Computed values

When V2SnC MAX phase [P63/mmc] is calculated with GGA-PBEsol, the cell volume V is 105.3 Å³, the number of formula units Z is 2 and the volume per atom is 13.16 Å³.
We ran r2SCAN+SOC on CsTlCuAgBr3Cl [P1, No. 1] and found that its conventional cell volume (8 atoms) is 277.3 Å³ and its volume per atom is 34.66 Å³.